MnCoO2 (space group P-3m1) was studied in PBEsol (remark: another spin order may be lower), where its net moment equals 4.24 μB per formula unit.
Within r2SCAN, Mg3ZnS4 (space group P-43m) is found to have a net moment of 0.00 μB per formula unit.
Mg2HfO4 (space group Imma) was studied in r2SCAN+rVV10, where its net moment equals 0.00 μB per formula unit.
MnIr3 (space group P63/mmc) was studied in RPBE (remark: not the ground state), where its net moment equals 1.79 μB per formula unit.